DFT results

Task: estimate the r2SCAN+U result for RbTlFeCrVO5(PO4) (Pnma).
Answer: unit cell volume (60 atoms) 882.6 Å³ and volume per atom 14.71 Å³

Task: estimate the PBE+U result for Mn5B3O9F (Cm).
Answer: unit cell volume 403.2 Å³ and number of formula units Z 2

Task: estimate the r2SCAN+U result for Fe2CrO6 (C2).
Answer: unit cell volume (Z = 2) 292.7 Å³

Task: estimate the PBEsol result for layered perovskite Sr2RuO4.
Answer: unit cell volume 186.9 Å³, number of atoms in the cell 14 and volume per atom 13.35 Å³